Computed values

Compound & Symmetry & Method & Spin-orbit-corrected cohesive energy E$_{coh}$ [eV/atom] \\
\hline
copper(II) tantalate & Imm2, #44 & r2SCAN & 6.50 \\
aluminum tantalum chloride AlTaCl$_{8}$ & Cmcm, #63 & r2SCAN+rVV10 & 3.90 \\